DFT results

At the r²SCAN level, Gd(SeO3)Cl [Pnma] shows a field gradient Vzz (Cl) of 5.00 ×10²¹ V/m², a field gradient's asymmetry (Cl) of 0.35, a quadrupole coupling size (Cl) of 9.88 MHz and a highest NQR line (Cl) of 5.04 MHz. According to r2SCAN+rVV10, tetragonal AgMg2GaSe4 [I-42m, #121] has a net moment of 0.0 μB per atom. At the r²SCAN level, a (102) slab of tetragonal TmBi2O4Br [P4/mmm, #123] (O-terminated, with O and Bi beneath, from the bulk band edges) (remark: 4f levels left out) shows a surface electron affinity of 4.1 eV. At the r²SCAN level, MnCoAl2 [P4/mmm] shows a highest phonon frequency of 390 cm-1, a mean phonon frequency of 262 cm-1, a Debye temperature of the mean phonon frequency of 503 K, a widest phonon gap of 11 cm-1, a zero point energy of 48.8 meV/atom and an isochoric specific heat at 298 K of 0.516 J/(g K). At the r²SCAN level, monoclinic V6Cr2Al [C2/m, #12] shows an elastic constant (C11) of 216 GPa, an elastic constant (C12) of 111 GPa, an elastic constant (C13) of 83.3 GPa, an elastic constant (C22) of 221 GPa, an elastic constant (C23) of 73.5 GPa and an elastic constant (C33) of 185 GPa. According to r²SCAN, orthorhombic NaIn(SeO3)2 [Pnma, #62] has an electrons per atom (filled shells, In 5s) of 0.5, a band centre from the valence band top (filled shells, In 5s) of -5.64 eV, an electrons per atom (filled shells, In 5p) of 0.8, a band centre from the valence band top (filled shells, In 5p) of -4.09 eV, an electrons per atom (filled shells, Se 4p) of 2.1 and a band centre from the valence band top (filled shells, Se 4p) of -4.66 eV. At the r2SCANh level, monoclinic Si16C15O [Pm, #6] shows a density of 3.22 g/cm³ and an energy above competing phases of 145 meV/atom. According to r²SCAN, cubic PdPtAgIn [F-43m, #216] has a volume of 17 Å³ per atom. At the r²SCAN level, a (001) slab of monoclinic ScHf2Ge4VSe12 [Pm, #6] shows an adsorption energy of whole H2O in r2SCAN of -0.25 eV. According to PBEsol, the neutral N interstitial (N_{i}) in rhombohedral Ru4Ir [R-3m, #166] (Ru-rich case, periodic cell with 35 atoms) has a defect formation energy of 0.3 eV. At the r2SCAN shifted to the HSE06 gap level, rhombohedral ScInS2 [R3m, #160] shows a refractive index at long wavelengths of 3.04, an electronic permittivity of 9.25, a refractive index at 589 nm of 3.76, a birefringence at long wavelengths of 0.087, a birefringence at 589 nm of 0.063 and an onset of direct absorption at 1 per μm of 2.22 eV. According to r2SCAN+U, cubic Sr2CoTaO6 [Fm-3m, #225] has an electron Frohlich coupling of 2.06, an electron polaron binding of 149 meV, a hole Frohlich coupling of 4.23 and a hole polaron binding of 316 meV. At the PET-OMat-S (machine-learned potential) level, Co2Pt2Cu3 [I4mm] shows a shear modulus (Hill average) of 72.27 GPa, a Young's modulus (Hill average) of 189.7 GPa, an elastic constant C11 of 293.0 GPa, an elastic constant C12 of 89.37 GPa, an elastic constant C13 of 143.8 GPa and an elastic constant C33 of 191.4 GPa. According to r2SCAN+rVV10 shifted to the HSE06 gap, Cs3Ce2PuSe6 [C2/m] has a computed onset above band gap of 0.32 eV, an onset of direct absorption at 10 per μm of 4.51 eV, a direct absorption at 589 nm of 0.00 per μm and an efficiency of an ideal solar cell 0.5 μm thick by direct absorption of 4.2 %. At the r²SCAN level, orthorhombic calcium hydrogen difluoride (Ca(HF2)2) [Fddd, #70] shows an electron density of states mass of 0.58 m_e, an effective density of conduction states at 300 K of 1.1e+19 per cm³, a distance to the next conduction band of 1.43 eV, a hole mass of 6.5 m_e, a hole density of states mass of 6.0 m_e and an effective density of valence states at 300 K of 3.7e+20 per cm³. According to r2SCAN+rVV10, trigonal Sn3Cl4Br2 [P-3m1, #164] has a mean electron mass of 0.62 electron masses.